Calculated properties

Compound  Space group  Case  Theory  Result  experiment
Mg6GeN2S  P4/mmm  -  HSE06  volume 15 Å³/atom  -
FeLi2O3  C2/c  -  r2SCAN+U  energy above competing phases 8 meV/atom  -
CrSeCl  Pmmn  -  PBE  density 3.61 g/cm³; cohesive energy 3.54 eV/atom  -
Al2InN3  I-4m2  -  LDA  volume 12 Å³/atom  -
inverse perovskite AlSc3N  -  -  PBEsol  density 3.497 g/cm³; mean distance to the nearest neighbour 2.366 Å; lattice constant a 4.371 Å; mean distance from the Al site to its 12 nearest neighbours 3.091 Å  a = 4.4 Å (cubic)
Ti2CAs  R-3m  -  r2SCAN  energy of formation -1.0 eV/atom  -
LiZnPS4  I-4  at 3 GPa  PBEsol  lowest optical phonon at the zone centre (negative if imaginary) 82.17 cm⁻¹; mean lattice thermal conductivity at 300 K 3.618 W/(m K); lattice thermal conductivity across the c axis at 300 K 3.307 W/(m K); lattice thermal conductivity along the c axis at 300 K 4.240 W/(m K); mean lattice thermal conductivity at 300 K with a single isotope of each element 3.643 W/(m K)  -
CNH6F  R3m  sheet, 2 layers  PBEsol+D3(BJ)  cleavage energy 0.5 J/m2  -
MnAs2Se4  C2/c  -  a learned potential, on a structure that the potential relaxed and DFT didn't  volume by a learned potential, on a structure that it relaxed and DFT didn't 24.13 Å³ per atom; formation energy by a learned potential, on a structure that it relaxed and DFT didn't -0.352 eV per atom; energy above rivals by a learned potential, on a structure that it relaxed and DFT didn't 21 meV per atom  -
PdZr2SeS3  Pm  -  r2SCAN  electron mass in the lightest direction 0.43 mₑ; electron mass in the heaviest direction 1.08 mₑ; density-of-states mass of the electrons 0.85 mₑ; electrons' distance to the next band at their edge 0.20 eV; electrons' least distance to the next band, among the states near their edge 0.12 eV; hole mass in the lightest direction 0.49 mₑ  -
PtHgCd  Pmmm  -  r2SCAN with the coupling to phonons  Sommerfeld coefficient γ in r2SCAN 2.64 mJ/(mol K²)  -
ZrN/2.3 nm HfO2/0.7 nm SiO2 (cap plane: 2 Al, O-plane vacancies: 3, contact-plane vacancies: 4, 2nd plane: 3 O)  -  -  drift-diffusion with the PBEsol/HSE06 barrier  threshold voltage 0.0492 V  -
Cs2Na3C2N7  Cm  -  r2SCAN  energy of formation -0.4 eV/atom  -
Re2Y  Fd-3m  -  PBEsol with the coupling to phonons  Sommerfeld coefficient γ 11.35 mJ/(mol K²)  -
RbAgNi2F6  P4/mmm  -  r2SCAN+U  energy of formation -2.2 eV/atom  -
La2BiO3Br3  C2/m  -  r2SCAN  calculated band gap 4.3 eV  -